Calculated properties

compound	space group	case	functional	remark	result
tetragonal Sc5 Te1 Zn2	#140	-	DFT (r2SCAN)	-	magnetisation 0.10 T; spin polarisation at Fermi level 42 %
monoclinic Mg3 Pt2 Zn2	#12	-	DFT (r2SCAN)	elastically unstable	density 8.99 g/cm³
orthorhombic Al1 Ir1 Ru1 Y2	#44	-	DFT (r2SCAN)	-	field gradient Vzz (Al) 4.59 ×10²¹ V/m²; field gradient's asymmetry (Al) 0.52; quadrupole coupling size (Al) 16.3 MHz; highest NQR line (Al) 4.66 MHz
Ni3Cu	Cmmm	-	r²SCAN with spin–orbit coupling	-	spin magnetisation 0.51 T
tetragonal Al1 Ge2 La1 Pt1	#107	with the lattice vectors of LaPtGe2Si	SevenNet-l3i5 (machine-learned potential)	-	lowest optical phonon at the zone centre (negative if imaginary) 60.11 cm⁻¹
Ge2AsTe6	C2/c	-	hybrid DFT (HSE06)	-	theoretical band gap 0.00 eV
C-type AlP3O9	Cc	-	DFT (r2SCAN)	-	mean Bader basin volume (Al) 3.2 Å³; mean Bader basin volume (P) 2.8 Å³; mean Bader basin volume (O) 15.2 Å³
AgCuCr4Se8	F-43m	-	DFT (r2SCAN)	-	theoretical band gap 0.00 eV
tetragonal Au1 Hf1 Pd1 Ti1	#99	-	DFT (r2SCAN)	-	absorption of a small sphere in water (400 to 700 nm) 14 μm²/μm³; absorption of a small sphere in water (700 to 1350 nm) 5.1 μm²/μm³
triclinic C5H11O6P	#2	-	r²SCAN+rVV10 shifted to the HSE06 gap	-	onset of direct absorption at 1 per μm 7.41 eV; theoretical onset above band gap 0.30 eV; onset of direct absorption at 10 per μm 9.20 eV; direct absorption at 589 nm 0.00 per μm; efficiency of an ideal solar cell 0.5 μm thick by direct absorption 0.0 %
orthorhombic FrOH·H2O	#38	-	r²SCAN shifted to the HSE06 gap	-	refractive index at 589 nm (along a) 1.63; refractive index at 589 nm (along b) 1.66; refractive index at 589 nm (along c) 1.63
tetragonal Au3 Ca2 Ge4 In1	#115	-	DFT (r2SCAN)	-	states at the Fermi level 0.23 per eV per atom